DFT results

| formula | symmetry | system | functional | remark | result |
|---|---|---|---|---|---|
| SrCa(CO3)2 | Pmc21 | La on Sr's site | r2SCAN with HSE06 band edges | further charges may be stable | (1+/1−) charge transition level above the VBM 5.25 eV; (1+/1−) charge transition level below the CBM 1.54 eV |
| SrZrF6 | Cmme | Cr on Zr's site | HSE06 | - | (2+/1+) charge transition level above the VBM 0.09 eV; (2+/1+) charge transition level below the CBM 8.63 eV; (1+/0) charge transition level above the VBM 1.39 eV; (1+/0) charge transition level below the CBM 7.32 eV; (0/1−) charge transition level above the VBM 3.27 eV; (0/1−) charge transition level below the CBM 5.45 eV |
| bixbyite indium oxide | Ia-3, cubic | hafnium-tungsten pair (Hf_{In}–W_{In}) | r2SCAN | Hf_In–W_In(+4) may not be converged | (4+/3+) charge transition level above the VBM 1.57 eV |
| alpha-Al2O3 | R-3c | F on O's site next to N on O's site | HSE06 | - | (3+/2+) charge transition level above the VBM 0.66 eV; (3+/2+) charge transition level below the CBM 7.45 eV; (2+/1+) charge transition level above the VBM 0.96 eV; (2+/1+) charge transition level below the CBM 7.15 eV; (1+/0) charge transition level above the VBM 2.36 eV; (1+/0) charge transition level below the CBM 5.75 eV |
| Zr2SeS3 | C2/m | interstitial Zr | r2SCAN+rVV10 with HSE06 band edges | further charges may be stable | (4+/3+) charge transition level above the VBM 1.07 eV; (4+/3+) charge transition level below the CBM 0.27 eV; (3+/2+) charge transition level above the VBM 1.10 eV; (3+/2+) charge transition level below the CBM 0.24 eV; (2+/1+) charge transition level above the VBM 1.29 eV; (2+/1+) charge transition level below the CBM 0.05 eV |
| cadmium selenide | P63mc, hexagonal | lithium-for-cadmium substitution (Li_{Cd}), Wyckoff position 2b at (1/3, 2/3, 0.25) | DD-RSH-CAM | further charges may be stable | (1+/1−) charge transition level above the VBM 0.48 eV; (1+/1−) charge transition level below the CBM 1.58 eV |
| Cu2Na2S4Zr | C2/m, monoclinic | hydrogen interstitial (H_{i}) | HSE06 | - | (1+/0) charge transition level above the VBM 0.72 eV; (1+/0) charge transition level below the CBM 0.01 eV |
| beta-indium monoselenide | P63/mmc, hexagonal | antimony-for-selenium substitution (Sb_{Se}) | r2SCAN+rVV10 with HSE06 band edges | - | (0/1−) charge transition level above the VBM 0.34 eV; (0/1−) charge transition level below the CBM 0.86 eV |
| HfO8Zr3 | P1, triclinic | zirconium-on-hafnium antisite (Zr_{Hf}) | r2SCAN with HSE06 band edges | further charges may be stable | (2+/0) charge transition level above the VBM 0.53 eV; (2+/0) charge transition level below the CBM 5.01 eV |
| BaCF2O3Zn | P63/m, hexagonal | sulfur-for-fluorine substitution (S_{F}) | HSE06 | further charges may be stable | (3+/1+) charge transition level above the VBM 1.40 eV; (3+/1+) charge transition level below the CBM 5.74 eV; (1+/0) charge transition level above the VBM 2.34 eV; (1+/0) charge transition level below the CBM 4.80 eV; (0/1−) charge transition level above the VBM 2.99 eV; (0/1−) charge transition level below the CBM 4.15 eV |
| BaO2Sr | R-3m, rhombohedral | strontium self-interstitial (Sr_{i}) | r2SCAN with HSE06 band edges | further charges may be stable | (2+/1+) charge transition level above the VBM 3.97 eV; (2+/1+) charge transition level below the CBM 0.03 eV; (1+/0) charge transition level above the VBM 3.99 eV; (1+/0) charge transition level below the CBM 0.01 eV |
| HfOS | P213 | interstitial Hf | r2SCAN with HSE06 band edges | further charges may be stable | (4+/3+) charge transition level above the VBM 1.10 eV; (4+/3+) charge transition level below the CBM 2.91 eV; (3+/2+) charge transition level above the VBM 1.99 eV; (3+/2+) charge transition level below the CBM 2.02 eV; (2+/1+) charge transition level above the VBM 2.89 eV; (2+/1+) charge transition level below the CBM 1.12 eV |